Calculated properties

SrGa<sub>2</sub>As<sub>2</sub> (#194); HSE06; calculated min. direct gap: 0.36 eV; calculated SOC-corrected band gap: 0.34 eV; calculated lowest direct bandgap including spin-orbit interaction: 0.34 eV
C4H14Br4N2Sn (P21/c); HSE06; calculated min. direct gap: 3.87 eV; calculated SOC-corrected band gap: 3.73 eV; calculated lowest direct bandgap including spin-orbit interaction: 3.84 eV